First-principles data

Task: estimate the r2SCAN meta-GGA result for Ti9ZnGa2 (P4/mmm).
Answer: calculated band-gap energy 0.00 eV

Task: estimate the r²SCAN+rVV10 result for hexagonal trisodium bismuthide (10-11) (P6_3/mmc) (Na termination above 2 Na).
Answer: surface energy 0.42 J m-2